formula  space group  case  method  remark  Seebeck coefficient at 300 K (doping 1e+18 per cm³) [μV/K]  Seebeck coefficient at 300 K (doping 1e+19 per cm³) [μV/K]  Seebeck coefficient at 300 K (doping 1e+20 per cm³) [μV/K]  Seebeck coefficient at 300 K (doping 1e+21 per cm³) [μV/K]
CoP2  #14  electrons in the conduction band  r2SCAN with spin–orbit coupling  The undoped crystal's own electrons and holes change the coefficient by 10 μV/K or more up to 10¹⁹ per cm³ at 600 K and up to 10²⁰ at 900 K, and the second set's often at heavier doping and lower temperature too. Those values, of which some even have their sign reversed, hang on the gap, and on giving electrons and holes the same relaxation time. r2SCAN usually makes a gap too narrow. HSE06 gives these bands a gap of 0.77 eV  -721  -523  -325  -134
NiBaC2  #38  hole transport  HSE06 with spin–orbit coupling  -  481  288  127  51